Y3PdAg2 (P4/mmm), at 1 GPa by PET-MAD-S 1.6 (machine-learned potential) → lowest optical phonon at the zone centre (negative if imaginary) 56.88 cm⁻¹
O3-LiMoO2, neutral lithium-on-molybdenum antisite (LiMo), 28-atom cell by optB88-vdW → density of states within about 0.4 eV of the Fermi level 0.215 states/eV per atom
SrMg2Pd (Cmcm) by PBEsol → density of states within about 0.2 eV of the Fermi level 0.601 states/eV per atom
AgIn2SbTe2 (I-4m2), at 300 K by r2SCAN+rVV10 → frequency below which heat is carried in 100 nm grains (50%) 37 cm-1, frequency below which heat is carried in 100 nm grains (90%) 80 cm-1
Ba2CaB2S6 (C2/m) by r²SCAN → mean phonon frequency (Ba) 74 cm-1, mean phonon frequency (Ca) 182 cm-1, mean phonon frequency (B) 624 cm-1, mean phonon frequency (S) 226 cm-1
ZrSiO4 (I41/amd), phosphorus atom occupying a silicon lattice site paired with an oxygen vacancy defect (PSi–VO) by PBE0 → metastable transition level above valence band (-1/-2) 6.07 eV, metastable transition level above valence band (-2/-3) 6.04 eV
Pb12S10TeSe (C2/m) by B3LYP (remark: doubtful: it includes the strain energy of another functional's geometry) → energy of mixing from Pb6S5Te and Pb6S5Se in the C2/m structure 1.160 meV/atom
MgCu2SnSe3Te (Cm) by r²SCAN → energy of formation -0.55 eV per atom